DFT results

| Formula | Space group | Method | Result |
|---|---|---|---|
| orthorhombic CrMo2Si | Ama2 | MACE-MPA-0 (machine-learned potential) | unit cell volume 223.4 Å³; number of formula units Z 4; volume per atom 13.96 Å³ |
| orthorhombic Cu4Au | Immm | r2SCAN | unit cell volume (10 atoms) 127.5 Å³; volume per atom 12.75 Å³ |